Calculated properties

At the r²SCAN+rVV10 level, tetragonal Cs$_{3}$ZnCl$_{5}$ (#140) shows a C11 of 24.8 GPa, a C12 of 10.0 GPa, a C13 of 13.6 GPa, a C33 of 26.9 GPa, a C44 of 13.5 GPa and a C66 of 10.6 GPa.

At the DFT-r2SCAN level, hexagonal PdPtSi (#189) shows a C11 of 286 GPa, a C12 of 218 GPa, a C13 of 173 GPa, a C33 of 236 GPa and a C44 of 95.0 GPa.

According to DFT-r2SCAN, monoclinic Ca$_{8}$RhSn$_{2}$ (#12) has a C11 of 47.8 GPa, a C12 of 23.7 GPa, a C13 of 17.3 GPa, a C22 of 63.1 GPa, a C23 of 22.0 GPa and a C33 of 51.3 GPa.

At the r²SCAN+rVV10 level, triclinic C$_{30}$H$_{28}$N$_{2}$NiS$_{4}$ (#2) shows a C45 of 0.8 GPa, a C46 of 0.3 GPa and a C56 of 2.5 GPa.

According to r²SCAN+U, monoclinic NaFe$_{3}$(SO$_{4}$)$_{2}$(OH)$_{6}$ (#5) has a C44 of 50.2 GPa, a C55 of 37.6 GPa, a C66 of 37.9 GPa, a C15 of 12.7 GPa, a C25 of 3.5 GPa and a C35 of 13.8 GPa.

At the r²SCAN+U level, triclinic BaMo(BO$_{3}$)$_{2}$ (#2) shows a C44 of 25.2 GPa, a C55 of 28.9 GPa, a C66 of 64.4 GPa, a C14 of -13.6 GPa, a C15 of 18.4 GPa and a C16 of -9.1 GPa.

At the r²SCAN+rVV10 level, triclinic C$_{17}$H$_{17}$FO$_{2}$ (#2) shows a C44 of 7.0 GPa, a C55 of 6.4 GPa, a C66 of 6.3 GPa, a C14 of 1.5 GPa, a C15 of 3.6 GPa and a C16 of 0.1 GPa.

At the DFT-r2SCAN level, Ba2Rh6SnAs (R-3) shows a C11 of 184 GPa, a C12 of 89.3 GPa, a C13 of 76.2 GPa, a C33 of 169 GPa, a C44 of 16.8 GPa and a C14 of -1.1 GPa.

According to DFT-r2SCAN, La4Pd3Si (Pmm2) has a C11 of 100 GPa, a C12 of 59.6 GPa, a C13 of 53.3 GPa, a C22 of 85.6 GPa, a C23 of 60.0 GPa and a C33 of 76.3 GPa.

At the DFT-r2SCAN level, CuMg4Al9Si9O36 (P2) shows a C11 of 207 GPa, a C12 of 93.4 GPa, a C13 of 88.4 GPa, a C22 of 189 GPa, a C23 of 89.2 GPa and a C33 of 216 GPa.

According to DFT-r2SCAN, orthorhombic ScHf$_{3}$ (#44) has a C44 of 60.4 GPa, a C55 of 59.8 GPa and a C66 of 59.6 GPa.

At the DFT-r2SCAN level, orthorhombic Ti$_{2}$MnIr$_{2}$AuGa$_{2}$ (#25) shows a C11 of 234 GPa, a C12 of 143 GPa, a C13 of 165 GPa, a C22 of 230 GPa, a C23 of 94.0 GPa and a C33 of 196 GPa.

At the DFT-r2SCAN level, hexagonal Sr$_{3}$WN$_{3}$ (#176) shows a C11 of 96.7 GPa, a C12 of 38.2 GPa, a C13 of 41.9 GPa, a C33 of 117 GPa and a C44 of 37.4 GPa.

At the DFT-r2SCAN level, cubic Ni$_{9}$Se$_{8}$ (#225) shows a C11 of 139 GPa, a C12 of 65.1 GPa and a C44 of 38.5 GPa.

According to r²SCAN+rVV10, CaAl2Si2-type BaMg$_{2}$As$_{2}$ has a C11 of 97.0 GPa, a C12 of 27.3 GPa, a C13 of 27.3 GPa, a C33 of 99.3 GPa, a C44 of 42.9 GPa and a C14 of 7.7 GPa.

According to DFT-r2SCAN, monoclinic Mg$_{8}$Rh$_{2}$In (#12) has a C11 of 109 GPa, a C12 of 33.3 GPa, a C13 of 32.2 GPa, a C22 of 75.6 GPa, a C23 of 13.2 GPa and a C33 of 81.9 GPa.

According to DFT-r2SCAN, CrSnSe3 (R-3) has a C15 of 0.0 GPa.

According to r²SCAN+rVV10, monoclinic Ba$_{2}$SiAs$_{2}$ (#14) has a C46 of -5.0 GPa.

At the DFT-r2SCAN level, tetragonal Zr$_{5}$Ni$_{2}$Al (#139) shows a C11 of 160 GPa, a C12 of 81.1 GPa, a C13 of 91.5 GPa, a C33 of 166 GPa, a C44 of 47.7 GPa and a C66 of 54.8 GPa.

At the DFT-r2SCAN level, YHfCo2Zn (Imm2) shows a C11 of 177 GPa, a C12 of 90.1 GPa, a C13 of 92.1 GPa, a C22 of 185 GPa, a C23 of 67.3 GPa and a C33 of 189 GPa.

At the DFT-r2SCAN level, RuN2 (Pnnm) shows a C11 of 644 GPa, a C12 of 158 GPa, a C13 of 238 GPa, a C22 of 793 GPa, a C23 of 77.2 GPa and a C33 of 472 GPa.

At the DFT-r2SCAN level, orthorhombic Zr$_{3}$NiCu$_{2}$ (#65) shows a C11 of 181 GPa, a C12 of 99.7 GPa, a C13 of 111 GPa, a C22 of 175 GPa, a C23 of 107 GPa and a C33 of 160 GPa.

According to DFT-r2SCAN, monoclinic La$_{8}$CoAl$_{2}$ (#12) has a C11 of 59.8 GPa, a C12 of 26.5 GPa, a C13 of 28.3 GPa, a C22 of 68.7 GPa, a C23 of 27.8 GPa and a C33 of 68.4 GPa.

According to r²SCAN+rVV10, monoclinic BaMgSnTe$_{3}$ (#11) has a C44 of 11.1 GPa, a C55 of 9.1 GPa, a C66 of 30.6 GPa, a C15 of -6.7 GPa, a C25 of -4.4 GPa and a C35 of -7.9 GPa.

At the DFT-r2SCAN level, orthorhombic tungsten diphosphide shows a C44 of 165 GPa, a C55 of 162 GPa and a C66 of 136 GPa.

According to DFT-r2SCAN, monoclinic CaAs$_{2}$ (#11) has a C11 of 89.4 GPa, a C12 of 35.1 GPa, a C13 of 24.1 GPa, a C22 of 121 GPa, a C23 of 33.3 GPa and a C33 of 77.3 GPa.

According to DFT-r2SCAN, orthorhombic AgNiSbS$_{3}$ (#19) has a C11 of 30.2 GPa, a C12 of 26.5 GPa, a C13 of 25.9 GPa, a C22 of 78.6 GPa, a C23 of 27.6 GPa and a C33 of 50.5 GPa.

At the r²SCAN+rVV10 level, monoclinic C$_{6}$H$_{8}$CuIN$_{2}$ (#14) (remark: elastically unstable) shows a C46 of -3.0 GPa.

At the DFT-r2SCAN level, wurtz-stannite Li$_{2}$CdGeO$_{4}$ shows a C11 of 183 GPa, a C12 of 73.1 GPa, a C13 of 72.8 GPa, a C22 of 102 GPa, a C23 of 40.5 GPa and a C33 of 140 GPa.

At the DFT-r2SCAN level, TiPd5Al2 (I4/mmm) shows a C11 of 237 GPa, a C12 of 138 GPa, a C13 of 168 GPa, a C33 of 219 GPa, a C44 of 107 GPa and a C66 of 97.9 GPa.

According to DFT-r2SCAN, rhombohedral Ti$_{3}$RuTe$_{6}$ (#148) has a C11 of 100 GPa, a C12 of 19.2 GPa, a C13 of 41.2 GPa, a C33 of 99.2 GPa, a C44 of 58.1 GPa and a C14 of -1.4 GPa.

According to DFT-r2SCAN, monoclinic Li$_{4}$Zn(PO$_{4}$)$_{2}$ (#14) has a C46 of -4.4 GPa.